Simulation summary

formula & space group & method & result \\
\hline
MnPt6Ga & P4/mmm, #123 & DFT (r2SCAN) & plasma frequency 5.25 eV; rms Fermi velocity 4.38 ×10⁵ m/s; resistivity times mean free path 8.51 ×10⁻¹⁶ Ω m²; lowest plasma frequency 5.16 eV; highest plasma frequency 5.29 eV; resistivity times mean free path along best axis 8.49 ×10⁻¹⁶ Ω m² \\
Sr3Pd2Al9 & Immm, #71 & DFT (r2SCAN) & plasma frequency 3.21 eV; rms Fermi velocity 4.53 ×10⁵ m/s; resistivity times mean free path 23.8 ×10⁻¹⁶ Ω m²; lowest plasma frequency 2.87 eV; highest plasma frequency 3.78 eV; resistivity times mean free path along best axis 19.1 ×10⁻¹⁶ Ω m² \\
V6CN2 & P42/mnm & DFT (r2SCAN) & plasma frequency 3.77 eV; rms Fermi velocity 2.51 ×10⁵ m/s; resistivity times mean free path 9.28 ×10⁻¹⁶ Ω m²; lowest plasma frequency 3.23 eV; highest plasma frequency 4.01 eV; resistivity times mean free path along best axis 8.42 ×10⁻¹⁶ Ω m² \\
Ti2CoPt9 & P4/mmm & DFT (r2SCAN) & plasma frequency 3.18 eV; rms Fermi velocity 3.16 ×10⁵ m/s; resistivity times mean free path 17.9 ×10⁻¹⁶ Ω m²; lowest plasma frequency 3.17 eV; highest plasma frequency 3.21 eV; resistivity times mean free path along best axis 17.5 ×10⁻¹⁶ Ω m² \\
ScHf2Co & Pnma, #62 & DFT (r2SCAN) & plasma frequency 1.69 eV; rms Fermi velocity 1.64 ×10⁵ m/s; resistivity times mean free path 31.2 ×10⁻¹⁶ Ω m²; lowest plasma frequency 1.56 eV; highest plasma frequency 1.78 eV; resistivity times mean free path along best axis 29.9 ×10⁻¹⁶ Ω m² \\
TiIrPt2 & P4/mmm, #123 & DFT (r2SCAN) & plasma frequency 4.61 eV; rms Fermi velocity 4.50 ×10⁵ m/s; resistivity times mean free path 11.3 ×10⁻¹⁶ Ω m²; lowest plasma frequency 4.36 eV; highest plasma frequency 5.08 eV; resistivity times mean free path along best axis 9.27 ×10⁻¹⁶ Ω m² \\
Mg2Ni4Ga3 & Cmce, #64 & DFT (r2SCAN) & plasma frequency 4.00 eV; rms Fermi velocity 4.29 ×10⁵ m/s; resistivity times mean free path 14.2 ×10⁻¹⁶ Ω m²; lowest plasma frequency 3.61 eV; highest plasma frequency 4.51 eV; resistivity times mean free path along best axis 11.4 ×10⁻¹⁶ Ω m² \\
Pd6Pt5Sn & Cmmm & DFT (r2SCAN) & plasma frequency 4.91 eV; rms Fermi velocity 3.56 ×10⁵ m/s; resistivity times mean free path 8.65 ×10⁻¹⁶ Ω m²; lowest plasma frequency 4.40 eV; highest plasma frequency 5.39 eV; resistivity times mean free path along best axis 7.53 ×10⁻¹⁶ Ω m² \\
ScAg2Au & I-4m2, #119 & DFT (r2SCAN) & plasma frequency 4.86 eV; rms Fermi velocity 6.11 ×10⁵ m/s; resistivity times mean free path 13.7 ×10⁻¹⁶ Ω m²; lowest plasma frequency 3.93 eV; highest plasma frequency 5.27 eV; resistivity times mean free path along best axis 12.0 ×10⁻¹⁶ Ω m² \\
YPdPtIn & P-3m1, #164 & DFT (r2SCAN) & plasma frequency 4.74 eV; rms Fermi velocity 5.66 ×10⁵ m/s; resistivity times mean free path 13.5 ×10⁻¹⁶ Ω m²; lowest plasma frequency 3.58 eV; highest plasma frequency 5.22 eV; resistivity times mean free path along best axis 11.3 ×10⁻¹⁶ Ω m² \\
Sc2PtSi2 & Immm, #71 & DFT (r2SCAN) & plasma frequency 4.14 eV; rms Fermi velocity 4.30 ×10⁵ m/s; resistivity times mean free path 13.0 ×10⁻¹⁶ Ω m²; lowest plasma frequency 2.63 eV; highest plasma frequency 5.09 eV; resistivity times mean free path along best axis 8.85 ×10⁻¹⁶ Ω m² \\
Pd3As & I-4, #82 & DFT (r2SCAN) & plasma frequency 2.62 eV; rms Fermi velocity 3.27 ×10⁵ m/s; resistivity times mean free path 25.1 ×10⁻¹⁶ Ω m²; lowest plasma frequency 2.19 eV; highest plasma frequency 3.32 eV; resistivity times mean free path along best axis 16.3 ×10⁻¹⁶ Ω m² \\
Ta2Nb2Rh & I4/mmm & DFT (r2SCAN) & plasma frequency 4.79 eV; rms Fermi velocity 4.98 ×10⁵ m/s; resistivity times mean free path 11.9 ×10⁻¹⁶ Ω m²; lowest plasma frequency 3.82 eV; highest plasma frequency 5.21 eV; resistivity times mean free path along best axis 9.94 ×10⁻¹⁶ Ω m² \\
Sr2SnN2 & Cmce & DFT (r2SCAN) & plasma frequency 0.97 eV; rms Fermi velocity 3.83 ×10⁵ m/s; resistivity times mean free path 224 ×10⁻¹⁶ Ω m²; lowest plasma frequency 0.27 eV; highest plasma frequency 1.52 eV; resistivity times mean free path along best axis 97.0 ×10⁻¹⁶ Ω m² \\
B1 LaTe & - & r2SCAN+rVV10 & plasma frequency 5.08 eV; rms Fermi velocity 6.81 ×10⁵ m/s; resistivity times mean free path 14.0 ×10⁻¹⁶ Ω m² \\
Sr2CaGe2N2 & P21/m, #11 & DFT (r2SCAN) & plasma frequency 2.38 eV; rms Fermi velocity 5.68 ×10⁵ m/s; resistivity times mean free path 49.4 ×10⁻¹⁶ Ω m²; lowest plasma frequency 0.50 eV; highest plasma frequency 4.03 eV; resistivity times mean free path along best axis 17.2 ×10⁻¹⁶ Ω m² \\
ScPd4CuGa2 & P4/mmm & DFT (r2SCAN) & plasma frequency 5.32 eV; rms Fermi velocity 5.85 ×10⁵ m/s; resistivity times mean free path 10.7 ×10⁻¹⁶ Ω m²; lowest plasma frequency 4.20 eV; highest plasma frequency 5.80 eV; resistivity times mean free path along best axis 9.11 ×10⁻¹⁶ Ω m² \\
NiPt2Cu & R-3m, #166 & DFT (r2SCAN) & plasma frequency 6.92 eV; rms Fermi velocity 5.86 ×10⁵ m/s; resistivity times mean free path 7.39 ×10⁻¹⁶ Ω m²; lowest plasma frequency 4.97 eV; highest plasma frequency 7.71 eV; resistivity times mean free path along best axis 6.18 ×10⁻¹⁶ Ω m² \\
Sc3PtAl3Si2 & P-62m, #189 & DFT (r2SCAN) & plasma frequency 3.24 eV; rms Fermi velocity 4.07 ×10⁵ m/s; resistivity times mean free path 20.5 ×10⁻¹⁶ Ω m²; lowest plasma frequency 2.78 eV; highest plasma frequency 3.44 eV; resistivity times mean free path along best axis 18.8 ×10⁻¹⁶ Ω m² \\
MgNi2In & P63/mmc, #194 & DFT (r2SCAN) & plasma frequency 5.67 eV; rms Fermi velocity 5.49 ×10⁵ m/s; resistivity times mean free path 8.86 ×10⁻¹⁶ Ω m²; lowest plasma frequency 5.18 eV; highest plasma frequency 6.54 eV; resistivity times mean free path along best axis 6.47 ×10⁻¹⁶ Ω m² \\
CaY2Zn4Si4 & Immm, #71 & DFT (r2SCAN) & plasma frequency 3.39 eV; rms Fermi velocity 5.07 ×10⁵ m/s; resistivity times mean free path 23.4 ×10⁻¹⁶ Ω m²; lowest plasma frequency 2.87 eV; highest plasma frequency 3.76 eV; resistivity times mean free path along best axis 19.9 ×10⁻¹⁶ Ω m² \\
DySe & Fm-3m, #225 & DFT (r2SCAN) & plasma frequency 6.75 eV; rms Fermi velocity 9.31 ×10⁵ m/s; resistivity times mean free path 10.6 ×10⁻¹⁶ Ω m² \\
Ca2ScRh5Si2 & P4/mbm, #127 & DFT (r2SCAN) & plasma frequency 3.61 eV; rms Fermi velocity 5.28 ×10⁵ m/s; resistivity times mean free path 20.9 ×10⁻¹⁶ Ω m²; lowest plasma frequency 2.81 eV; highest plasma frequency 4.82 eV; resistivity times mean free path along best axis 11.6 ×10⁻¹⁶ Ω m² \\
K3Nb8O21 & P63/mcm, #193 & DFT (r2SCAN) & plasma frequency 1.48 eV; rms Fermi velocity 2.50 ×10⁵ m/s; resistivity times mean free path 66.7 ×10⁻¹⁶ Ω m²; lowest plasma frequency 1.33 eV; highest plasma frequency 1.73 eV; resistivity times mean free path along best axis 63.7 ×10⁻¹⁶ Ω m² \\